ZnSnO3 (R-3c, rhombohedral) by r2SCAN → energy above hull (E_hull) 50 meV atom⁻¹, cohesive energy (E_coh) 4.38 eV atom⁻¹, ρ 6.76 g cm⁻³, heat of formation with spin-orbit effects included -1.721 eV atom⁻¹
Y3AlGe3 (Cmcm) by r2SCAN → incompressibility 85 GPa
LaAu3Sc4O12 (Im-3, cubic), T = 300 K by r2SCAN → frequency at 50% cumulative lattice thermal conductivity for 100 nm grains 86 1/cm, frequency at 90% cumulative lattice thermal conductivity for 100 nm grains 250 1/cm
Tl3Ni2PaO6 (C2/m, monoclinic) by r2SCAN+U → thallium 6s occupation number per atom 1.6, mean energy of the filled thallium 6s states measured from the valence band edge -4.15 eV, thallium 6p occupation number per atom 0.9, mean energy of the filled thallium 6p states measured from the valence band edge -4.16 eV, nickel 3d occupation number per atom 8.2, mean energy of the filled nickel 3d states measured from the valence band edge -2.99 eV
Ti3Cu4Sn4 (I-42m, tetragonal) by r2SCAN → computed bandgap 0.14 eV
Cu2SiSe2S (Cmc21, orthorhombic), conduction electrons by r2SCAN+SOC (remark: The undoped crystal's own electrons and holes change the coefficient by 10 μV/K or more up to 10¹⁸ per cm³ at 900 K, and the second set's often at heavier doping and lower temperature too. Those values hang on the gap, and on giving electrons and holes the same relaxation time. r2SCAN usually makes a gap too narrow. HSE06 gives these bands a gap of 1.87 eV) → Seebeck coefficient at 900 K and a carrier concentration of 1e+18 cm⁻³ -654 μV/K, Seebeck coefficient at 900 K and a carrier concentration of 1e+19 cm⁻³ -487 μV/K, Seebeck coefficient at 900 K and a carrier concentration of 1e+20 cm⁻³ -295 μV/K, Seebeck coefficient at 900 K and a carrier concentration of 1e+21 cm⁻³ -122 μV/K
Ca(SCN)2 (C2/c, monoclinic), N_S by HSE06 → transition level ε(+1/0) measured from the VBM 0.83 eV, transition level ε(+1/0) measured down from the CBM 3.76 eV, transition level ε(0/−1) measured from the VBM 1.42 eV, transition level ε(0/−1) measured down from the CBM 3.18 eV
Mg14MnFeO16 (Pmmm, orthorhombic) by r2SCAN+U and HSE06 → wavenumber ν̃ of the most intense IR line 371 1/cm, IR intensity of the most intense mode 5779 km/mol, IR intensity summed over all modes 19440 km/mol, ωLO,max 707 1/cm